DFT results

* BaCuSe₂O₈ (space group P1̄, No. 2): r²SCAN and HSE06 vibrational frequency with the highest IR intensity 813 cm⁻¹, highest infrared intensity among the vibrational modes 1192 km/mol, combined IR intensity of all vibrational modes 5181 km/mol, largest ω_LO among the polar modes 928 cm⁻¹